Simulation summary

Calculations on Al7Zn5 (Pmm2) with DFT-r2SCAN yield a cell volume V of 184.9 Å³ and a number of atoms in the cell of 12.
With PET-OMAD-S (machine-learned potential), we obtain for AlGa5N5P (P3m1) a cell volume V (Z = 1) of 148.8 Å³.